DFT results

Within HSE06, on the structure from r2SCAN, Y2Si3O3N4 melilite is found to have an electronic permittivity in HSE06 of 4.01.
Ca2YNbO6 (P21/c) was studied in HSE06, on the structure from r2SCANh, where its electronic permittivity in HSE06 equals 4.01.